DFT results

r2SCAN+U predicts that Cs$_{2}$VF$_{6}$ (Immm) has an elastic constant (C11) of 27.5 GPa, an elastic constant (C12) of 13.2 GPa, an elastic constant (C13) of 13.8 GPa, an elastic constant (C22) of 26.4 GPa, an elastic constant (C23) of 13.4 GPa and an elastic constant (C33) of 27.0 GPa.
r2SCAN predicts that SrIr$_{2}$Sb$_{2}$ (P2$_{1}$/m) has a reflectance (450 nm) of 42 %, a reflectance (550 nm) of 50 %, a reflectance (633 nm) of 56 % and a reflectance (650 nm) of 57 %.
r2SCAN+rVV10 gives LaAsTe (P4/nmm) a formation energy of -1.43 eV per atom.
r2SCAN+SOC predicts that electrons in the conduction band of melilite-type Ba$_{2}$MgSi$_{2}$O$_{7}$ has a highest power factor over relaxation time (300 K) of 2.9 ×10¹⁰ W/(m K² s), a highest power factor over relaxation time (600 K) of 7.9 ×10¹⁰ W/(m K² s) and a highest power factor over relaxation time (900 K) of 14 ×10¹⁰ W/(m K² s).
r2SCAN+rVV10 with HSE06 band edges predicts that SrO (100) (Fm$\bar{3}$m) on a BaAgSb (10$\bar{1}$0) (P6$_{3}$/mmc) substrate has a valence offset (film less substrate) of -2.68 eV and a conduction offset (film less substrate) of 1.74 eV.
r2SCAN gives CaCu5-type ThNi$_{5}$ a share of the positive part of the expansion at 300 K that modes with a negative Grüneisen parameter cancel, by r2SCAN of 0.00 % and a mean linear thermal expansion at 300 K in the full quasi-harmonic approximation by r2SCAN of 10.2 10⁻⁶/K.
PBEsol predicts that Al3PO7 (R3m) has a mean electronic relative permittivity of 2.962, a long-wavelength refractive index (mean over directions) of 1.721 and a birefringence (extraordinary less ordinary index) of -0.012.
r2SCAN+rVV10 predicts that SrBi$_{2}$ (C2/m) has a formation energy of -0.61 eV per atom.
r2SCAN gives La2Mg3Ag2 (C2/m) an elastic constant (C46) of 0.1 GPa.
r2SCAN predicts that FrLiSO3·2H2O (Cm, No. 8) has an electron density of states mass of 1.3 m_e, an effective density of conduction states at 300 K of 3.6e+19 per cm³, a distance to the next conduction band of 1.04 eV, a hole mass of 5.2 m_e, a hole density of states mass of 7.8 m_e and an effective density of valence states at 300 K of 5.5e+20 per cm³.
r2SCAN predicts that Nb2Co2InBi (I-42d) has a shear modulus of 71.6 GPa, a Young's modulus of 186 GPa, a Poisson ratio of 0.30, a density of 9.70 g/cm³, a hydrostatic bulk modulus of 156 GPa and a universal anisotropy index of 0.40.
r2SCAN gives G-phase Nb$_{6}$Ni$_{16}$Ge$_{7}$ a bulk modulus of 218 GPa.